Q: What does r2SCAN give for Ba3MoO6 [C2/m, no. 12] (+2% equibiaxial strain in (010), other strain components zero) (remark: without LO-TO splitting)?
A: The highest Γ-point phonon frequency is 735 cm⁻¹.

Task: estimate the PBEsol result for Hf3Mo4N7 [C2/m, no. 12] (remark: without LO-TO splitting).
Answer: highest Γ-point phonon frequency 655 cm⁻¹

Task: estimate the PBEsol result for CuIn [P6_3/mmc, no. 194] (-3% [1-100] uniaxial strain) (remark: doubtful: the k-mesh, or the interpolation on it, may be too coarse; without LO-TO splitting).
Answer: highest Γ-point phonon frequency 242 cm⁻¹

Task: estimate the r2SCAN+D4 result for Al2Ca2Se5 [Ima2, no. 46] (remark: without LO-TO splitting).
Answer: highest Γ-point phonon frequency 373 cm⁻¹

Q: What does r2SCAN give for Sc4PSe3 [Pm-3m] (+2% biaxial strain in the (111) plane, other dimensions held) (remark: without LO-TO splitting)?
A: The highest Γ-point phonon frequency is 264 cm⁻¹.

Q: What does r2SCAN give for Br6GeNa2Sn [R3, no. 146] (remark: doubtful: the cell's symmetry or starting geometry may have kept it from a lower structure; without LO-TO splitting)?
A: The highest Γ-point phonon frequency is 163 cm⁻¹.

Q: What does MACE-MPA-0 (machine-learned potential) give for Ga3Hf2Zr [Cmmm, no. 65] (remark: without LO-TO splitting)?
A: The highest Γ-point phonon frequency is 183 cm⁻¹.

Task: estimate the r2SCAN+rVV10 result for Ge2SeS [R3m] (remark: without LO-TO splitting).
Answer: highest Γ-point phonon frequency 350 cm⁻¹

Task: estimate the PBEsol result for Cd3Mg3Se2Te4 [P3m1, no. 156] (remark: without LO-TO splitting).
Answer: highest Γ-point phonon frequency 299 cm⁻¹

Q: What does MACE-MPA-0 (machine-learned potential) give for F6VZn [P312, no. 149] (remark: without LO-TO splitting)?
A: The highest Γ-point phonon frequency is 605 cm⁻¹.

Q: What does HSE06 give for Ag2Cu3Ir [P-3m1, no. 164] (remark: without LO-TO splitting)?
A: The highest Γ-point phonon frequency is 222 cm⁻¹.

Task: estimate the r2SCAN result for Be4O7Te [F-43m, no. 216] (remark: without LO-TO splitting).
Answer: highest Γ-point phonon frequency 987 cm⁻¹